Computed values

r2SCAN+U run on Ca3MgMnO6 (R-3c), at 300 K finished: cubic anharmonic force as a percentage of the harmonic force at classical thermal displacements = 13, four-phonon scattering as a percentage of all scattering of heat-carrying phonons = 7, off-diagonal contribution to lattice thermal conductivity in percent = 10